First-principles data

Fe2Co3PtNi6 in Pm by EAM (force field) → cell volume V (12 atoms) 134.3 Å³
In2Al2Sb3As in R3m by GGA-PBEsol → cell volume V (hexagonal axes) 726.5 Å³, number of formula units Z 3
La3Y2LuSb3Bi3 in Cm by r²SCAN → cell volume V (Z = 2) 793.0 Å³, volume per atom 33.04 Å³
Al3 Ga1 P2 Sb2 in R3m, #160 by GGA-PBE → cell volume V (hexagonal axes) 609.0 Å³, number of atoms in the cell 24, volume per atom 25.38 Å³